DFT results

compound  symmetry  method  cell volume [Å³]  number of atoms in the cell
orthorhombic ZnCa  Cmcm, #63  DFT-r2SCAN  209.1  8